DFT results

At the r2SCAN meta-GGA level, HfWN2 (P-6m2) shows a unit cell volume (4 atoms) of 43.58 Å³.

At the MACE-MPA-0 (machine-learned potential) level, NbCoSi (P4/nmm) shows a unit-cell volume (6 atoms) of 81.67 Å³.